First-principles data

Compound; Space group; Functional; Result
tetragonal Y₂VPO₈; I4̄m2; PET-OMAD-S (machine-learned potential); K0 134 GPa
MnS2; Pnnm; DFT (r2SCAN); "elastic constant C44 40.7 GPa; elastic constant C55 35.3 GPa; elastic constant C66 29.5 GPa"
triclinic C₁₀H₈N₂OS₂; P1̄; r2SCAN+rVV10 shifted to the HSE06 gap; "direct absorption onset at α = 1 μm⁻¹ 3.39 eV; calculated blueshift of the absorption onset from the bandgap 0.02 eV; direct absorption onset at α = 10 μm⁻¹ 3.43 eV; α at 589 nm (direct transitions only) 0.00 per μm; ideal PCE at 0.5 μm absorber thickness (direct transitions only) 1.7 %"
tetragonal TlInF₂; P4mm; r2SCAN+rVV10; electron effective mass 0.29 m0